Formula, Space group, Functional, Result
hP12-tungsten diboride, No. 194, revPBE, polycrystalline shear modulus G 219 GPa; Young's modulus of a randomly oriented polycrystal 532 GPa; ν_iso 0.218; single-crystal elastic constant C11 579 GPa; single-crystal elastic constant C12 144 GPa; single-crystal elastic constant C13 184 GPa
praseodymium thulium sulfide PrTm3S6, No. 11, r2SCAN, elastic modulus c46 -0.9 GPa